GeSb4Se4 (P-3m1, #164) was studied in G₀W₀@HSE06 with spin-orbit coupling, where its inversion energy by G0W0 (negative if inverted) equals -0.67 eV, its margin of the class by G0W0 equals 0.66 eV and its lasting inversion energy by G0W0 equals 0.00 eV.